A Se vacancy in Ba3Bi2Se6 in C2/m, no. 12 (site 4i at 0.19 0 0.25, in the growth that favours it most) was studied in r²SCAN+rVV10 with HSE06 band edges (remark: further charges may be stable), where its ΔE_f(q = +2) with the Fermi energy at the VBM equals -1.66 eV, its ΔE_f(q = +1) with the Fermi energy at the VBM equals -0.43 eV and its ΔE_f(q = 0) with the Fermi energy at the VBM equals 0.80 eV.
VSnSb in Fddd was studied in r²SCAN, where its plasma energy equals 1.90 eV, its root-mean-square Fermi velocity equals 2.56 ×10⁵ m/s, its resistivity–mean free path product (ρλ) equals 38.1 ×10⁻¹⁶ Ω m², its ħω_p,min equals 1.39 eV, its maximum plasma energy ħω_p equals 2.17 eV and its product of bulk resistivity and mean free path (ρ_0λ) along the optimal axis equals 31.7 ×10⁻¹⁶ Ω m².
Within r²SCAN+SOC, SnSi8C in R3m, no. 160 is found to have a D(E) averaged from about 0.2 eV below to about 0.2 eV above E_F of 0.097 states/eV per atom.
Within r²SCAN+rVV10 and r²SCAN, Ag3VTe4 in P-43m, no. 215 is found to have a largest longitudinal piezoelectric stress constant of 0.20 C/m², a maximum longitudinal piezoelectric strain coefficient of 16.6 pC/N, a largest shear piezoelectric strain coefficient of 28.7 pC/N, a hydrostatic charge coefficient d_h (absolute value) of 0.0 pC/N, a longitudinal g_max of 190 mV m/N and a square of the maximum thickness-mode electromechanical coupling factor of 1.7 %.
Within r²SCAN, Nb3Mo2Ru in P4/mmm, no. 123 is found to have a plasma energy of 5.62 eV, a root-mean-square Fermi velocity of 5.03 ×10⁵ m/s, a resistivity–mean free path product (ρλ) of 9.06 ×10⁻¹⁶ Ω m², a ħω_p,min of 4.82 eV, a maximum plasma energy ħω_p of 5.98 eV and a product of bulk resistivity and mean free path (ρ_0λ) along the optimal axis of 8.23 ×10⁻¹⁶ Ω m².
ordered MgS0.5Te0.5 in P3m1, no. 156 (at 4 GPa) was studied in r²SCAN, where its cell volume per atom equals 26 Å³/atom.
ordered Hf0.5Ti2.5GaO in Amm2, no. 38 was studied in MACE-MPA-0 (machine-learned potential), where its lowest Γ-point phonon frequency excluding acoustic modes (imaginary reported as negative) equals 93.65 1/cm.
Within r²SCAN+U+rVV10, Rb6Mn3Cl14 in P3, no. 143 is found to have a valence-band effective DOS at 300 K of 2.1e+20 per cm³, a VB1–VB2 splitting in the spin channel of the VBM of 0.00 eV and a splitting between the highest spin-up and highest spin-down valence states of 0.96 eV.
Y2Pd6B (0001) in R-3m, no. 166 (13.9 Å film) was studied in HSE, where its D(E) averaged from about 0.2 eV below to about 0.2 eV above E_F equals 0.383 states/eV per atom.
Mg3Ta2O8 in R-3m, no. 166 was studied in GGA-PBEsol, where its cell volume per atom equals 12 Å³/atom.
Within r²SCAN, La6Ru2Ir in C2/m is found to have a La–Ru nearest-neighbor distance of 2.74 angstrom and a La–Ir nearest-neighbor distance of 2.81 angstrom.
C14H12O8S in P-1, no. 2 was studied in r²SCAN+rVV10, where its EFG V_zz (S) equals -23.9 ×10²¹ V/m², its asymmetry parameter of the electric field gradient at S equals 0.35, its magnitude of the S quadrupole coupling constant equals 40.1 MHz and its highest S NQR frequency equals 20.5 MHz.
Within r²SCAN, Ca2Zn3Al in Fmmm, no. 69 is found to have a ρλ product along the least favorable axis of 15.5 ×10⁻¹⁶ Ω m².
Within r²SCAN, In3Ga4P6As in R3m, no. 160 is found to have an average electron effective mass of 0.11 m0.
SrMnSeO6 in P312 was studied in r²SCAN+U, where its magnitude of the Mn quadrupole coupling constant equals 14.1 MHz, its highest Mn NQR frequency equals 4.24 MHz, its EFG V_zz (Se) equals 0.93 ×10²¹ V/m², its asymmetry parameter of the electric field gradient at Se equals 0.06, its EFG V_zz (O) equals 12.6 ×10²¹ V/m² and its asymmetry parameter of the electric field gradient at O equals 0.77.
Within r²SCAN, PtZnGa2 in Cmcm, no. 63 is found to have a DOS at E_F with SOC of 0.27 per eV per atom.